Calculations on Ag5Cr2F12 (C2/m) with r2SCAN+U yield a vibrational entropy (50 K) of 86 J/(mol K), a vibrational entropy (100 K) of 215 J/(mol K), a vibrational entropy (200 K) of 428 J/(mol K), a vibrational entropy (298 K) of 583 J/(mol K), a vibrational entropy (600 K) of 891 J/(mol K) and a vibrational entropy (1000 K) of 1127 J/(mol K).
Calculations on Na(CH4ON2)Cl·H2O (C2) with r2SCAN+rVV10 yield a vibrational entropy (50 K) of 25 J/(mol K), a vibrational entropy (100 K) of 70 J/(mol K), a vibrational entropy (200 K) of 147 J/(mol K), a vibrational entropy (298 K) of 208 J/(mol K), a vibrational entropy (600 K) of 344 J/(mol K) and a vibrational entropy (1000 K) of 467 J/(mol K).
Calculations on α-Sr2VO4 (I4/mmm) with r2SCAN+U yield a vibrational entropy (50 K) of 9.1 J/(mol K), a vibrational entropy (100 K) of 39.9 J/(mol K), a vibrational entropy (200 K) of 104.3 J/(mol K), a vibrational entropy (298 K) of 157.5 J/(mol K), a vibrational entropy (600 K) of 266.0 J/(mol K) and a vibrational entropy (1000 K) of 352.1 J/(mol K).
With r2SCAN, we obtain for ordered Mg0.5Cd0.5S (R3m) a vibrational entropy (50 K) of 8.2 J/(mol K), a vibrational entropy (100 K) of 21.2 J/(mol K), a vibrational entropy (200 K) of 44.4 J/(mol K), a vibrational entropy (298 K) of 61.4 J/(mol K), a vibrational entropy (600 K) of 94.4 J/(mol K) and a vibrational entropy (1000 K) of 119.4 J/(mol K).
Calculations on Ca3RhO6 (R-3) with r2SCAN yield a vibrational entropy (50 K) of 8 J/(mol K), a vibrational entropy (100 K) of 40 J/(mol K), a vibrational entropy (200 K) of 120 J/(mol K), a vibrational entropy (298 K) of 192 J/(mol K), a vibrational entropy (600 K) of 345 J/(mol K) and a vibrational entropy (1000 K) of 467 J/(mol K).
Calculations on Mg2Ti3O8 (C2/m) with r2SCAN yield a vibrational entropy (50 K) of 10 J/(mol K), a vibrational entropy (100 K) of 42 J/(mol K), a vibrational entropy (200 K) of 131 J/(mol K), a vibrational entropy (298 K) of 216 J/(mol K), a vibrational entropy (600 K) of 407 J/(mol K) and a vibrational entropy (1000 K) of 563 J/(mol K).
Calculations on SrGeOS (Pbcm) with r2SCAN yield a vibrational entropy (50 K) of 12.0 J/(mol K), a vibrational entropy (100 K) of 37.6 J/(mol K), a vibrational entropy (200 K) of 83.6 J/(mol K), a vibrational entropy (298 K) of 117.2 J/(mol K), a vibrational entropy (600 K) of 182.4 J/(mol K) and a vibrational entropy (1000 K) of 232.4 J/(mol K).
Calculations on Ca3Rh2Ge3O12 (Ia-3d) with r2SCAN yield a vibrational entropy (50 K) of 14 J/(mol K), a vibrational entropy (100 K) of 68 J/(mol K), a vibrational entropy (200 K) of 214 J/(mol K), a vibrational entropy (298 K) of 346 J/(mol K), a vibrational entropy (600 K) of 640 J/(mol K) and a vibrational entropy (1000 K) of 880 J/(mol K).